First-principles data

PdNi2Al3 in P4/mmm was studied in rev-vdW-DF2, where its V/N equals 13 A^3/atom.
Al4Si3GeO14 in R-3m, #166 was studied in r2SCAN, where its V/N equals 9 A^3/atom.
ScHfZr4 in Immm, #71 was studied in r2SCAN, where its V/N equals 23 A^3/atom.
Rb2AuH5 in I4mm, #107 was studied in PET-MAD-S 1.6+D3(BJ) (machine-learned potential), where its V/N equals 18 A^3/atom.